Calculated properties

Q: What does PET-OMAD-S (machine-learned potential) give for Ge$_{3}$C (P3m1, #156)?
A: The unit cell volume (Z = 2) is 134.6 Å³.

Q: What does HSE06 hybrid DFT give for In$_{3}$AlSb$_{2}$As$_{2}$ (C2, #5)?
A: The unit cell volume is 480.7 Å³ and the number of formula units Z is 2.

Task: estimate the GFN1-xTB (tight binding) result for Ga$_{3}$P$_{2}$As (Imm2, #44).
Answer: cell volume V 275.1 Å³, number of atoms in the cell 12 and volume per atom 22.93 Å³

Q: What does PET-OMAD-S (machine-learned potential) give for Ir2Rh2Cu (Cm)?
A: The volume of the conventional unit cell (10 atoms) is 133.2 Å³.